Computed values

hybrid DFT (HSE06) predicts that CaAs2O6 [P-31m] has a net magnetic moment of 0.0 μB/atom.
HISS gives Zn3Cd4S5Te2 [R3m] (at 4.5 GPa) a volume of 23 Å³/atom.
DFT (r2SCAN) gives a dilute F solute on O's site in Sr2CuMnO3S [P4/nmm] (remark: with a chemical potential of -2.58 eV for the replaced atom) a heat of solution from its element of -4.31 eV.
DFT (PBEsol) gives PbSn3Hg4S4 [P3m1] an elastic constant C44 of 15.60 GPa, a highest zone-centre vibration of the computed cell of 216.6 cm⁻¹, a Poisson's ratio (Hill average) of 0.329, a longitudinal speed of sound in a polycrystal of 2.303 km/s, a transverse speed of sound in a polycrystal of 1.161 km/s and an elastic Debye temperature of 132.0 K.
PBEsol+D3(BJ) gives ordered MgP0.5Sb1.5 [Cmc21] (remark: doubtful: the gap is so narrow that the bands may be crossed or inverted) a calculated smallest direct gap of 0.326 eV.
r²SCAN+rVV10 predicts that TiAsTe4 [C2/m] has an elastic constant (C46) of -5.3 GPa.
optB88-vdW gives Ra4TeSeF4 [Cmmm] (remark: doubtful: it includes the strain energy of another functional's geometry) an energy of mixing from Ra2TeF2 and Ra2SeF2 in the I4/mmm structure of 8.895 meV/atom.
DFT (r2SCAN) predicts that Rh2O3 [R-3c] has a bulk modulus of 251 GPa.
DFT (r2SCAN) predicts that GaIn2Ti5 [I4/mmm] has a states at the Fermi level of 0.77 per eV per atom.
DD-r²SCANH predicts that ordered AlP0.625As0.375 [Amm2] (at the lattice parameters of Al8P5Sb3) has a calculated band gap of 2.5 eV.
DFT (r2SCAN) gives PdIrNb [Cmcm] a states at the Fermi level of 0.38 per eV per atom.
r²SCAN + spin-orbit coupling predicts that SnRaK2Te4 [I-42m] has a valence split off energy of 0.43 eV, a valence spin splitting of 1 meV, a valence spin splitting coefficient α of 0.07 eV Å and a conduction spin splitting of 0.00 meV.